First-principles data

Q: What does r2SCAN give for Zn₇Pd [Fm3̄m, #225]?
A: The energy above hull is 45 meV/atom, the cohesive energy is 1.97 eV/atom, the states at Fermi level is 0.20 per eV per atom, the unenhanced Sommerfeld coefficient is 3.84 mJ/(mol K²) and the density is 8.42 g/cm³.